DFT results

Ta2Nb2WC5 (R-3m)
functional: PBEsol
volume of the unit cell (hexagonal axes): 324.4 Å³
number of atoms in the cell: 30
volume per atom: 10.81 Å³